1. YFe2Si2 in I4/mmm: DFT-PBEsol volume of the unit cell (Z = 2) 145.7 Å³
2. Rb2PaF7 in C2/c: DFT-r2SCAN volume of the conventional unit cell 664.8 Å³, number of formula units Z 4
3. rhombohedral La2Ir3Ge in R-3m: DFT-r2SCAN unit cell volume (hexagonal axes) 344.3 Å³, number of formula units Z 3, volume per atom 19.13 Å³
4. orthorhombic Hf6NbIr5 in Cmmm: DFT-r2SCAN unit cell volume 421.7 Å³, number of atoms in the cell 24
5. SnO2 in P3121: DFT (LDA) unit-cell volume (Z = 3) 126.0 Å³
6. cubic Ce3CrN in Pm-3m: DFT-r2SCAN (remark: doubtful) cell volume 121.3 Å³, number of atoms in the cell 5
7. hexagonal CrNbC2 in P-6m2: MACE-MPA-0 (machine-learned potential) cell volume V 39.90 Å³, number of formula units Z 1
8. rhombohedral SrBiO3 in R3: DFT-HSE06 unit cell volume (hexagonal axes) 492.6 Å³, number of formula units Z 6
9. triclinic CsPuI6 in P-1: r²SCAN+U cell volume V 392.0 Å³, number of atoms in the cell 8
10. orthorhombic Hf2VRh in Cmmm: DFT-PBEsol unit cell volume 272.8 Å³, number of atoms in the cell 16
11. tetragonal La2PbTe in P4/mmm: r²SCAN+rVV10 cell volume 139.8 Å³, number of formula units Z 1
12. CaIrO3-type alumina: r²SCAN+rVV10 unit cell volume (20 atoms) 162.4 Å³
13. rhombohedral TaGaO2 in R-3m: MACE-MPA-0 (machine-learned potential) conventional cell volume (hexagonal axes) 168.4 Å³, number of formula units Z 3
14. tetragonal VCu5AgBe3 in P4mm: DFT-r2SCAN unit-cell volume 111.9 Å³, number of formula units Z 1
15. zinc-blende ZnS: PET-OMAD-S+D3(BJ) (machine-learned potential) unit cell volume (Z = 4) 149.4 Å³
16. tetragonal Y4ScAg5 in P4/mmm: r²SCAN+rVV10 volume of the conventional unit cell (Z = 1) 226.6 Å³
17. cubic MgNi2Ga in Pm-3m: MACE-MPA-0 (machine-learned potential) cell volume 211.5 Å³, number of atoms in the cell 16
18. trigonal LiRhS2 in P-3m1: DFT-HSE06 conventional cell volume 62.22 Å³, number of formula units Z 1
19. hexagonal cobalt(II) telluride (CoTe) in P63/mmc: DFT-r2SCAN volume of the conventional unit cell 74.64 Å³, number of formula units Z 2
20. Pb6GeSi5 in P3m1: PET-MAD-S 1.6 (machine-learned potential) cell volume V (12 atoms) 364.0 Å³
21. orthorhombic IrNiC in Fdd2: DFT-PBE unit cell volume (48 atoms) 542.9 Å³
22. Ga3AlO6 in Cm: DFT-r2SCAN cell volume (20 atoms) 203.4 Å³, volume per atom 10.17 Å³
23. monoclinic AgPdZn2 in P2/m: DFT-PBE volume of the conventional unit cell 61.85 Å³, number of atoms in the cell 4
24. cubic Ge3As4 in P-43m: DFT-PBE volume of the unit cell 168.5 Å³, number of formula units Z 1
25. MoCo2B4 in Immm: DFT (LDA) cell volume V (14 atoms) 110.6 Å³
26. monoclinic AuSbI2Br2 in C2: DFT-r2SCAN cell volume (Z = 2) 480.5 Å³
27. rhombohedral ScIn2AlO6 in R3: SevenNet-0 (machine-learned potential) unit cell volume (hexagonal axes, Z = 3) 348.8 Å³
28. trigonal Ba3Bi2S8 in P-3m1: LAK conventional cell volume (Z = 1) 404.8 Å³
29. monoclinic Ag2CdSnSe3Te in Cm: PET-OMat-S (machine-learned potential) cell volume 485.6 Å³, number of formula units Z 2, volume per atom 30.35 Å³
30. MoNi7 in P-6m2: EAM (force field) unit cell volume (Z = 1) 92.06 Å³, volume per atom 11.51 Å³
31. orthorhombic Ga2TeS in Fmmm: DFT-PBEsol unit-cell volume 759.0 Å³, number of formula units Z 8, volume per atom 23.72 Å³
32. rhombohedral Mn2ScNbO6 in R3: DFT-r2SCAN unit-cell volume (hexagonal axes) 345.3 Å³, number of formula units Z 3